First-principles data

| crystal | symmetry | system | theory | remark | result | lab value |
|---|---|---|---|---|---|---|
| Ta₃Co gate on a-ZrO₂ | - | - | DFT-r2SCAN | a learned potential made the glass | work function of the parted electrode 4.08 eV; unrelaxed work of separation 3.92 J/m² | - |
| rhombohedral tin telluride (Sn₂Te₃) | R-3m | - | DFT-HSE06 | - | calculated band gap 0.00 eV | - |
| trigonal indium telluride (In₂Te) | P-3m1 | - | r2SCAN+rVV10 | - | formation energy -0.15 eV per atom | In2Te (phase not stated): formation enthalpy -19 kcal/mol (298 K) |
| orthorhombic Pd₂In intermetallic | Pnma | - | r2SCAN, from the optical spectrum | - | plasma energy of the free electrons 5.29 eV | - |
| ScRh2Sb2 | Pmmn | - | DFT-r2SCAN | - | mean Bader charge (Sc) 1.58 e; mean Bader charge (Rh) -0.88 e; mean Bader charge (Sb) 0.09 e | - |
| CoRhZnGa | F-43m | - | DFT-r2SCAN | - | net magnetic moment 0.00 μB per atom | - |
| monoclinic copper oxide (CuO) | C2/c | - | r2SCAN+U | - | density 6.65 g/cm³; energy above competing phases 46 meV/atom | CuO (tenorite, C2/c): density 6.4 g/cm³ |
| orthorhombic La₂AlSn intermetallic | Amm2 | - | DFT-r2SCAN | - | bulk modulus 55 GPa | - |
| tetragonal lanthanum scandium aluminum oxide (LaScAl₂O₆) | P4/mmm | 1/1 superlattice | DFT-PBEsol | - | mean electronic relative permittivity 5.590; long-wavelength refractive index (mean over directions) 2.364 | - |
| monoclinic calcium yttrium sulfide (CaY₄S₇) | Cm | - | DFT-r2SCAN | - | electron Frohlich coupling 2.26; electron polaron binding 69 meV; electron polaron mass 1.0 m_e; hole Frohlich coupling 2.41; hole polaron binding 79 meV; hole polaron mass 1.5 m_e | - |
| tetragonal lanthanum palladium platinum arsenide (La₂Pd₃PtAs₄) | P-4m2 | - | DFT-r2SCAN | - | absorption of a small sphere in water (400 to 700 nm) 18 μm²/μm³; absorption of a small sphere in water (700 to 1350 nm) 8.0 μm²/μm³ | - |
| orthorhombic magnesium nickel ruthenium arsenide (Mg₂NiRuAs₂) | Ibam | - | DFT-r2SCAN | - | reflectance (450 nm) 37 %; reflectance (550 nm) 33 %; reflectance (633 nm) 35 %; reflectance (650 nm) 37 % | - |
| RbHg2AlSe4 | I222 | - | r2SCAN+rVV10 | - | electron density of states mass 0.26 m_e; effective density of conduction states at 300 K 3.3e+18 per cm³; distance to the next conduction band 2.67 eV; hole mass 1.4 m_e; hole density of states mass 1.3 m_e; effective density of valence states at 300 K 3.7e+19 per cm³ | - |
| monoclinic Ag₂Al₂Se₃S | C2 | - | DFT-r2SCAN | signs depend on the cell's orientation | piezoelectric stress coefficient (e14) -0.02 C/m²; piezoelectric stress coefficient (e16) -0.17 C/m²; piezoelectric stress coefficient (e21) -0.20 C/m²; piezoelectric stress coefficient (e22) 0.03 C/m²; piezoelectric stress coefficient (e23) 0.38 C/m²; piezoelectric stress coefficient (e25) 0.16 C/m² | - |
| quadruple perovskite LaCu₃Mn₄O₁₂ | - | - | r2SCAN+U | - | nearest neighbours (Mn–O) 1.94 Å; nearest neighbours (Cu–O) 1.96 Å; nearest neighbours (La–O) 2.58 Å | - |
| NaCl-type TlI | - | - | r2SCAN+rVV10 | - | energy above hull 20 meV/atom; cohesive energy 2.61 eV/atom; density 6.55 g/cm³; formation energy with spin-orbit coupling -0.619 eV/atom | TlI (Cmcm): cohesive energy 425 kJ/mol, or 2.2 eV per atom (heats of formation); TlI (orthorhombic, Cmcm): formation enthalpy -123 kJ/mol, or -0.637 eV/atom (298 K); TlI (phase not stated): density 7.1 g/cm³ (one of two forms listed, form not named) |
| a-(Al₂O₃)₀.₃₀₆(ZrO₂)₀.₃₈₇(Ta₂O₅)₀.₁₆₉(Nb₂O₅)₀.₁₃₇ | - | - | r2SCAN+rVV10 | a learned potential made the glass | density 5.38 g/cm³ | - |
| tetragonal Sc₃RuAg₂ intermetallic | P4/mmm | - | DFT-r2SCAN | - | volume 18.7 Å³ per atom | - |
| LiYAuGa | F-43m | - | rSCAN | doubtful | mean Fermi velocity 6.738 10⁵ m/s | - |
| orthorhombic BaPt₂In₅ intermetallic | Immm | - | DFT-r2SCAN | - | width of hyperbolic range 0.00 eV; mean interband ε2 from 800 to 2500 nm 36 | - |
| tetragonal Hf₅Rh₄Zn intermetallic | P4/mmm | - | DFT-r2SCAN | - | field gradient Vzz (Zn) 2.27 ×10²¹ V/m²; field gradient's asymmetry (Zn) 0.00; quadrupole coupling size (Zn) 6.71 MHz; highest NQR line (Zn) 2.01 MHz | - |
| orthorhombic barium palladium germanide (Ba₂Pd₅Ge₄) | Fmmm | - | DFT-r2SCAN | - | electrons per atom (filled shells, Ge 4p) 3.0; band centre from the Fermi level (filled shells, Ge 4p) -3.16 eV | - |
| Si3CO8 | C2 | - | DFT-PBEsol | - | static dielectric constant 4.1 | - |
| orthorhombic tantalum niobium germanide (TaNbGe) | Fmmm | -1% uniaxial deformation along [001] | DFT-PBEsol | - | lowest optical phonon at the zone centre (negative if imaginary) 82.88 cm⁻¹ | - |